Simulation summary

Li2PdPtH6 (space group R-3); r²SCAN; reflectance (450 nm) 67 %; reflectance (550 nm) 52 %; reflectance (633 nm) 42 %; reflectance (650 nm) 44 %
amorphous Si0.8Al0.2O1.9 on GaN; r²SCAN (remark: a learned potential made the glass); insulator density 2.26 g/cm³; insulator's optical permittivity 2.17
P4/mbm Hf3Ge2(110) on Fm-3m LiI(110); r2SCAN+rVV10 (remark: this method failed a lab check: work of separation); work of separation 1.11 J/m²
MgZrPd2Ga2 (space group P-3m1); r²SCAN; states at the Fermi level per eV per atom of its element (Zr 4d) 1.32; states at the Fermi level per eV per atom of its element (Pd 4d) 0.30; states at the Fermi level per eV per atom of its element (Ga 4s) 0.031; states at the Fermi level per eV per atom of its element (Ga 4p) 0.47
TaPt6Ga (space group Cmmm); r²SCAN; energy of formation -0.62 eV/atom
trigonal BiPO4, n-type conduction; HSE06+SOC; highest power factor over relaxation time (300 K) 9.2 ×10¹⁰ W/(m K² s); highest power factor over relaxation time (600 K) 14 ×10¹⁰ W/(m K² s); highest power factor over relaxation time (900 K) 17 ×10¹⁰ W/(m K² s)
V6C3N (space group R3); r²SCAN; shear modulus 126 GPa; Young's modulus 330 GPa; Poisson ratio 0.30; density 5.88 g/cm³; hydrostatic bulk modulus 281 GPa; universal anisotropy index 0.01
La2SiO5 (space group P2_1/c), O 1s XPS peak, reference: IrO2, in space group 136; r²SCAN; binding energy from the valence band top 528.00 eV; binding energy shift -2.00 eV; initial state part of the shift -3.96 eV; screening part of the shift 1.95 eV
NiSiAsP2 (space group Cm); r²SCAN; plasma frequency 4.24 eV; rms Fermi velocity 6.05 ×10⁵ m/s; resistivity times mean free path 17.7 ×10⁻¹⁶ Ω m²; lowest plasma frequency 3.84 eV; highest plasma frequency 4.88 eV; resistivity times mean free path along best axis 13.5 ×10⁻¹⁶ Ω m²
antiperovskite Ba3SnO; GGA-PBEsol; lowest optical phonon at the zone centre (negative if imaginary) 39.25 cm⁻¹
Na2MgF4 (space group I4/mmm); r2SCAN+rVV10; shear modulus 37 GPa; Young's modulus 93 GPa
LaAgRuO4 (space group Pmc2_1), spin-paired calculation; r²SCAN; volume 13.6 Å³/atom